{"formula": "HfFeCoSi2", "sg": "I-4m2", "xc": "r2SCAN meta-GGA", "unscreened plasma energy of free electrons [eV]": 4.18, "least unscreened plasma energy over polarisations [eV]": 3.66, "lowest plasmon [eV]": 20.02, "sunlight absorbed by an opaque piece [%]": 47, "daylight through a 10 nm film [%]": 34, "width of hyperbolic range [eV]": 0.00}
{"formula": "CuCd2GaO4", "sg": "I-42m", "xc": "optB86b-vdW", "calculated band gap [eV]": 0.00}